Simulation summary

crystal  symmetry  system  theory  remark  result
HfNbAu₆  C2/m  -  DFT (r2SCAN)  -  absolute value of eQV_zz/h at the niobium nucleus 48.7 MHz; highest nuclear quadrupole resonance frequency of niobium 8.10 MHz
DyAlGe  Cmcm  -  DFT (r2SCAN)  -  E_form -0.73 eV atom⁻¹
Ag₂ScO₄  C2/c  -  DFT (r2SCAN)  -  effective hole mass along a direction tilted 5° from the c axis 2.5 m_0; hole effective mass along the b axis 4.4 m_0; hole effective mass at 5° from the normal to the bc plane 10 m_0
CaMg2PAs  P3m1  -  DFT-PBEsol  -  lowest ω_opt(Γ) (< 0 if imaginary) 134.5 cm-1; one-third of the trace of the high-frequency dielectric tensor 8.640; mean coefficient of linear thermal expansion at T = 300 K 13.05 ×10⁻⁶ K⁻¹; linear thermal expansion coefficient perpendicular to the c axis at 300 K 11.04 ×10⁻⁶ K⁻¹; CTE ∥ c at 300 K 17.09 ×10⁻⁶ K⁻¹; thermodynamic Grüneisen parameter γ_th at 300 K 1.283
a-Te₀.₆₇Ge₀.₂Si₀.₁₃  -  -  r²SCAN with HSE06's shift  a learned potential made the glass; this method failed a lab check: Tauc gap, between like materials  computed E_g (Tauc) 0.735 eV
BaLaAlO₄ (011) surface  P2₁2₁2₁  half a layer of O termination above O, from the bulk band edges  hybrid DFT (HSE06)  -  valence band maximum below the vacuum level 5.67 eV
BaMg₂ZnGa  I4mm  -  DFT (r2SCAN)  -  lightness (L*) 83; redness (a*) -2; b* coordinate in CIELAB colour space 5; CIE 1976 a,b chroma 5
RbHgScF6  P312  +2.4% uniaxial strain along [11-20], other dimensions held  DFT-PBEsol  without LO-TO splitting  highest Γ-point phonon frequency 465 cm-1